First-principles data

Q: What does r2SCAN meta-GGA give for Rh2GeSb (Pmn21, #31)?
A: The Fermi-level density of states g(EF) in the presence of SOC is 0.16 per eV per atom.

Task: estimate the r2SCAN meta-GGA result for ScAu2Al (P63/mmc, #194).
Answer: computed energy gap including spin-orbit interaction 0.00 eV
When ScAu2Al (CsCl type) is measured, the band gap is 0 eV (a metal, no gap).

Q: What does r2SCAN meta-GGA give for Rb3CdB5O10 (P21/c)?
A: The C44 is 8.0 GPa, the C55 is 20.6 GPa, the C66 is 11.3 GPa, the C15 is 7.4 GPa, the C25 is -1.7 GPa and the C35 is -15.2 GPa.

Task: estimate the MACE-MPA-0+D3(BJ) (machine-learned potential) result for SrZrTi2O7 (C2, #5).
Answer: E_f -3.32 eV per atom

Q: What does r2SCAN+rVV10 give for BaPbHgCl6 (P-31c)?
A: The Hg–Cl nearest-neighbor distance is 2.68 Å, the Pb–Cl nearest-neighbor distance is 2.88 Å and the Ba–Cl nearest-neighbor distance is 3.07 Å.

Q: What does r2SCAN meta-GGA give for the (10-11) surface of Ti4GeN3 (P63/mmc)?
A: The surface energy is 1.84 J m⁻².

Task: estimate the GFN1-xTB (tight binding) result for willemite-II silicon nitride (biaxially strained by +1% in the (001) plane) (remark: doubtful).
Answer: directional harmonic mean hole mass ⟨1/mh*⟩⁻¹ 2.394 m_e

Q: What does HSE06+BSE give for SnZnHf2O6 (R3)?
A: The lowest direct exciton binding energy is 0.685 eV, the energy of the first bright exciton is 3.746 eV, the E_onset (α = 10 μm⁻¹) is 3.598 eV, the reflectance at 589 nm is 13.27 % and the refractive index at a wavelength of 589 nm is 2.146.

Task: estimate the HSE06 hybrid DFT result for barium hexafluorotitanate (Fm-3m, #225).
Answer: computed bandgap 7.20 eV

Q: What does PET-OMAD-S+D3(BJ) (machine-learned potential) give for Ga3AlPAs3 (Amm2, #38) (biaxially strained by +0.75% in the (001) plane)?
A: The energy relative to the unstrained structure is 0.768 meV per atom and the average in-plane stress (tensile positive) is 0.761 GPa.

Task: estimate the r2SCAN meta-GGA result for La4ScGa5 (P4/mmm).
Answer: cell volume per atom 25.1 Å3/atom

Task: estimate the HSE06 hybrid DFT result for Mg2Ge2PAs3 (C2).
Answer: unit-cell edge length a 12.41 Å, cell length b 5.921 Å, unit-cell parameter c 5.880 Å, ρ_calc 3.905 g/cc, average nearest-neighbor distance ⟨dNN⟩ 2.425 Å and ∠(a, c) of the conventional cell 117.8 °

Q: What does r2SCAN+rVV10 give for Ba3Pd2Sb3 (Cmcm)?
A: The CIELAB lightness L* is 70, the a* is -2, the CIELAB b* is 5 and the metric chroma C*ab is 6.

Task: estimate the r2SCAN meta-GGA result for 1:2 ordered perovskite barium magnesium tantalate.
Answer: B/G 1.61, vl 5.92 km/s, transverse elastic wave velocity vt 3.45 km/s, average speed of sound 3.83 km/s, Debye temperature TD 476 K and glass limit of κ_lat 1.2 W/m·K

Task: estimate the r2SCAN meta-GGA result for MgIr2Al3 (Cmmm).
Answer: optical absorption per unit volume of a small spherical particle in water between 400 and 700 nm 32 μm²/μm³ and optical absorption per unit volume of a small spherical particle in water between 700 and 1350 nm 10 μm²/μm³

Q: What does HSE06 hybrid DFT give for a (01-18) slab of PbSnTe2 (R3m, #160) (terminated by Sn over Te, from the bulk band edges)?
A: The surface ionization energy is 4.31 eV.

Task: estimate the r2SCAN+rVV10 result for beta-bismuth monoiodide.
Answer: C11 22.4 GPa, C12 15.4 GPa, C13 8.6 GPa, C22 47.2 GPa, C23 3.9 GPa and C33 28.9 GPa

Q: What does r2SCAN meta-GGA give for LiGdOSe (P4/nmm, #129)?
A: The Gd–O nearest-neighbor distance is 2.27 Å and the Li–Se nearest-neighbor distance is 2.53 Å.

Q: What does r2SCAN meta-GGA give for strontium metaphosphate (P21/c, #14) (temperature: 300 K)?
A: The median mean free path Λ of thermal energy carriers is 6.3 nm, the median velocity of the phonons responsible for heat conduction is 2.2 km/s and the median lifetime of heat-carrying phonons is 3.0 ps.

Task: estimate the r2SCAN with HSE06 band edges result for a N(O) center in CaHfTi2O7 (P-1, #2) (Wyckoff 2i, at 0.07 0.22 0.79 in direct coordinates) (remark: further charges may be stable).
Answer: (3+/+) thermodynamic transition level above the valence band edge 1.84 eV, (3+/+) thermodynamic transition level below the conduction band edge 2.79 eV, (+/-) thermodynamic transition level above the valence band edge 1.95 eV and (+/-) thermodynamic transition level below the conduction band edge 2.68 eV

Task: estimate the r2SCAN meta-GGA result for monoclinic ScOF (P21/c).
Answer: formation energy relative to the convex hull 0.0 meV per atom, crystal binding energy relative to isolated atoms 6.66 eV per atom and ρ_calc 3.87 g/cc

Task: estimate the GGA-PBEsol result for Ti2MoRh (P4/mmm) (P4/mmm order with 33% unlike pairs).
Answer: density of states N(E) averaged over approximately EF ± 0.4 eV 0.778 states/eV per atom and energy relative to the ordered Fm-3m structure 7.803 meV per atom

Q: What does r2SCAN meta-GGA give for TaNb5Sb2 (P-4m2, #115)?
A: The ε2 at 0.5 eV excluding the intraband (Drude) term is 89, the ε2 at 0.75 eV excluding the intraband (Drude) term is 56, the ε2 at 1 eV excluding the intraband (Drude) term is 41, the ε2 at 1.25 eV excluding the intraband (Drude) term is 36, the ε2 at 1.5 eV excluding the intraband (Drude) term is 39 and the ε2 at 2 eV excluding the intraband (Drude) term is 27.

Task: estimate the HSE06 hybrid DFT result for RbTl3(TeO3)2 (P321, #150).
Answer: computed minimum vertical gap between the valence and conduction bands 3.81 eV, computed energy gap including spin-orbit interaction 3.31 eV, ρ_calc 6.34 g/cc and energy relative to the most stable decomposition products 50 meV per atom